Calculations on trigonal GaO6PS (P312, no. 149) with PBEsol yield a lowest zone-center optical phonon frequency (negative if imaginary) of -386.2 cm^-1.

With r2SCAN+rVV10, we obtain for MgGeP2(110) with a TiW(110) [bcc (110)] overlayer a shortest distance across the interface of 2.39 angstrom and an interface dipole Δ of 0.21 eV.

Calculations on La2ScAlS6 (P21/c) (at 600 K) with r²SCAN yield a frequency at 50% cumulative lattice thermal conductivity of 49 cm^-1 and a frequency at 90% cumulative lattice thermal conductivity of 238 cm^-1.

Calculations on a tetragonal Pd2Si(213) slab (I4/mmm, no. 139) with r²SCAN yield a work function Φ of 4.73 eV. When Pd2Si (P-62m) is measured, the work function is 5.1 eV (approximate mid-value of reported values).

With r²SCAN, we obtain for α-HgNa a heat of formation of -0.27 eV/atom. In the lab, HgNa (Cmcm) shows a formation enthalpy of -42.6 kJ/mol (298 K).

With r²SCAN, we obtain for monoclinic N3S3Sc4Zr2 (C2/c, no. 15) a plasma frequency ωp of 2.84 eV, a root-mean-square Fermi velocity of 4.09 ×10⁵ m/s, a λ × ρ0 of 26.1 ×10⁻¹⁶ Ω m², a smallest intraband plasma frequency of 1.16 eV, a maximum plasma frequency of 3.43 eV and a resistivity–mean free path product along the best axis of 18.4 ×10⁻¹⁶ Ω m².

Calculations on KNb3O8 (Cmcm) with r²SCAN yield an electron polaron coupling constant α of 3.60, a polaron binding energy E_pol (electron) of 247 meV and a mean polar LO phonon energy of 69 meV.

With PBEsol, we obtain for tetragonal Ga2HfZn (P4/mmm, no. 123) a volume per atom of 15.9 Å^3/atom.

Calculations on SiO2(001) [I-42d] with a SrS(100) overlayer with r2SCAN+rVV10 yield a shortest distance across the interface of 2.09 angstrom.

Calculations on a rhombohedral Ge5N10O6Re4Zn3(10-14) slab (R3m, no. 160) with PBEsol (remark: may be polar) yield a surface formation energy of 1.72 J/m^2.

With r²SCAN, we obtain for monoclinic F8MgZn3 (Cm, no. 8) an electric field gradient Vzz at Mg of 0.43 ×10²¹ V/m², a quadrupole asymmetry parameter for magnesium of 0.79, a magnitude of CQ(Mg) of 2.08 MHz and a highest NQR transition frequency for Mg of 0.570 MHz.

Calculations on orthorhombic Ca3In2P4 (Pnnm, no. 58) with HSE06 yield a computed Eg (direct) of 1.48 eV and a computed band gap with SOC of 1.47 eV.

With r²SCAN, we obtain for tetragonal Mg3Pd2Zn (P4/mmm, no. 123) a color coordinate L* of 88, a CIE a* of -2, a b* coordinate in CIELAB colour space of -1 and a C*ab of 2.

Calculations on monoclinic SSeZr (P2_1/m, no. 11) (at 600 K) with r2SCAN+rVV10 yield a median mean free path of heat carriers of 26 nm, a thermal-conductivity-weighted median phonon group velocity of 3.0 km s⁻¹ and a median τ of heat-carrying phonons of 10 ps.

Calculations on Mg3Si9B36C (R3m) (at 300 K) with r²SCAN yield a frequency at 90% cumulative lattice thermal conductivity of 420 cm^-1.

With r2SCAN+rVV10, we obtain for GeSe(100) with a PtSn(10-11) overlayer a shortest distance across the interface of 2.42 angstrom and an interface dipole Δ of 0.50 eV.

Calculations on monoclinic Ba4GdO12Tc3 (C2/m, no. 12) with r²SCAN yield a barium 5d density of states at the Fermi energy per eV per barium atom of 0.031, a gadolinium 5d density of states at the Fermi energy per eV per gadolinium atom of 0.025, a gadolinium 4f density of states at the Fermi energy per eV per gadolinium atom of 0.028, a technetium 4d density of states at the Fermi energy per eV per technetium atom of 0.78 and an oxygen 2p density of states at the Fermi energy per eV per oxygen atom of 0.12.

Calculations on orthorhombic F2O3TeZn2 (Pnma, no. 62) with r2SCAN + SOC yield a VB spin splitting of 0.00 meV, a valence-band spin-splitting coefficient α of 0.00 eV Å, a conduction band spin-splitting energy of 0.00 meV and a conduction-band spin-splitting coefficient α of 0.00 eV Å.

Calculations on L21 Co2ScSi (double counting: fixed, bands: pbesol, kelvin: 600) with PBEsol+DMFT at 600 K with a fixed double counting, paramagnetic yield a paramagnetic DMFT band gap of 0.0 eV, a mass enhancement m*/m from DFT+DMFT of 1.81, a DMFT Sommerfeld coefficient per mole of formula units of 28.4 mJ/(mol K²), a DMFT long-time local moment along one axis in the paramagnetic state, maximum over sites of 0.39 μ_B and a largest DMFT instantaneous on-site magnetic moment (z component) of 1.41 μ_B.

With r²SCAN, we obtain for Pt4Cu2Ga (P1) a mean Bader basin volume V_Bader of Pt of 16.8 Å3, a mean Bader basin volume V_Bader of Cu of 10.7 Å3 and a mean Bader basin volume V_Bader of Ga of 10.6 Å3.

Calculations on LiNb2O5 (Cmcm) (compare: mixture) with LDA yield a DFT-LDA atomic volume of 12.07 Å^3/atom and an energy of formation ΔEf (DFT-LDA) of -2.842 eV/atom.

With r²SCAN, we obtain for a tetragonal N4Sc4Ti(001) slab (I4/m, no. 87) (top layer N4Sc4Ti, then N4Sc4Ti) a surface formation energy of 1.37 J/m^2.

With r²SCAN, we obtain for monoclinic CoCu2La4 (C2/m, no. 12) (remark: metallic, and in good metals electrons carry most of the heat) a Pugh's ductility index (B/G) of 4.03, a longitudinal wave speed cL of 2.86 km s⁻¹, a shear-wave speed cs of 1.24 km s⁻¹, a vm of 1.40 km s⁻¹, a characteristic Debye temperature Θ of 138 K and an amorphous limit of the lattice thermal conductivity of 0.33 W/(m K).

With r2SCAN with HSE06 band edges, we obtain for a fluorine-on-oxygen substitution (F_{O}) in rhombohedral CaO6Sc2Ti (R3, no. 146) (site 9b at 0.08 0.71 0.28, in the growth that favours it most) (remark: further charges may be stable) a defect formation energy with EF halfway between the VBM and CBM of -1.04 eV.